First-principles data

NiV3(PO4)4 (Pm)
functional: HSE06
highest Ni on-site moment magnitude within atom-centered spheres: 1.71 Bohr magnetons
highest V on-site moment magnitude within atom-centered spheres: 1.53 Bohr magnetons

AgMgZnF6 (C2/c)
functional: HSE06
calculated Eg: 2.74 eV

LiPd6Pt (Fm-3m)
functional: r²SCAN
magnetic moment: 0.14 μ_B/atom

Y4PtSeS2 (P2/m)
functional: r²SCAN
shear elastic modulus: 43.5 GPa
Young's modulus: 110 GPa
ν: 0.27
mass per unit volume: 6.30 g/cm³
hydrostatic bulk modulus: 79.8 GPa
universal anisotropy: 0.80

InGa2NAsP (Cm)
functional: HSE06
remark: doubtful: it includes the strain energy of another functional's geometry
energy difference ΔE with respect to the Pm arrangement having 67% dissimilar-atom pairs: 3.567 meV/atom

MgY2Cu (P4/mmm), on the lattice of MgY2Ag
functional: OFR2
density of states within about 0.2 eV of the Fermi energy: 0.999 states/eV per atom
avg. Fermi velocity vF: 3.018 10⁵ m/s

double perovskite Sr2FeIrO6 (C2/m)
functional: r²SCAN+U
worst-axis ρ0λ: 29.8 ×10⁻¹⁶ Ω m²
spin polarization of the current: -100 %

bismuth selenobromide (P3m1)
functional: r²SCAN+D3(BJ)
strong optical absorption onset E_onset at 10 μm⁻¹: 2.581 eV
optical reflectivity at a wavelength of 589 nm: 31.47 %
n at 589 nm: 3.547
Im(ñ) at 589 nm: 0.170
n at 193 nm: 0.616
Im(ñ) at 193 nm: 1.681

Zn2GeTe4 (I-42m), at 300 K
functional: r²SCAN+rVV10
phonon frequency below which 50% of the heat is carried for a grain size of 100 nm: 37 cm⁻¹
phonon frequency below which 90% of the heat is carried for a grain size of 100 nm: 70 cm⁻¹

Ba2ZnAs2 (Ibam), holes in the valence band
functional: r²SCAN + spin-orbit coupling
remark: The undoped crystal's own electrons and holes change the coefficient by 10 μV/K or more up to 10¹⁹ per cm³ at 900 K, and the second set's often at heavier doping and lower temperature too. Those values hang on the gap, and on giving electrons and holes the same relaxation time. r2SCAN usually makes a gap too narrow. HSE06 gives these bands a gap of 1.11 eV
peak thermoelectric power factor per relaxation time at room temperature: 28 ×10¹⁰ W/(m K² s)
peak thermoelectric power factor per relaxation time at 600 K: 48 ×10¹⁰ W/(m K² s)
peak thermoelectric power factor per relaxation time at 900 K: 61 ×10¹⁰ W/(m K² s)

amorphous Si0.6Be0.4O1.6 gate dielectric on GaN
functional: r²SCAN with hybrid band edges
remark: a learned potential made the glass
ΔEv (barrier for holes from GaN into Si0.6Be0.4O1.6): 1.804 eV

Ti2Cu4Zn3 (P-3m1)
functional: r²SCAN
partial DOS of Ti 3d states at EF per eV and Ti atom: 1.11
partial DOS of Cu 3d states at EF per eV and Cu atom: 0.10
partial DOS of Zn 3d states at EF per eV and Zn atom: 0.010

Sc6TeO12 (R-3), V_Sc defect
functional: r²SCAN with HSE06 band edges
remark: further charges may be stable
zero-phonon line for electron capture in charge state -1: 3.53 eV
classical ΔEb for nonradiative electron capture at charge -1: 0.00 eV

zirconia (P42/nmc), Mg_i defect
functional: HSE06
remark: further charges may be stable
full width at half maximum of the emission band at room temperature for hole capture at charge +1: 0.66 eV

Ti2VAg (P4/mmm)
functional: r²SCAN
average Bader volume of Ti: 12.9 Å^3
average Bader volume of V: 17.0 Å^3
average Bader volume of Ag: 22.5 Å^3

ordered Ba0.5Sr0.5Zn2 (P6/mmm)
functional: r²SCAN
formation enthalpy: -0.22 eV atom⁻¹